When Pb2TeI2 (#166) is calculated with hybrid DFT (HSE06), the p-type Fermi surface complexity factor calculated with the HSE06 hybrid functional is 1.1, the hole mass mh along the lowest-mass direction with the HSE06 hybrid functional is 0.25 m₀, the HSE06-calculated hole mass mh along the highest-mass direction is 1.25 m₀, the minimum same-k energy spacing between the topmost valence band and the next near the valence band maximum in HSE06 is 0.58 eV, the assured valence-band Fermi surface complexity factor Nv*K* from HSE06 is 1.1 and the assured DOS mass md* for holes from HSE06 is 0.37 m₀.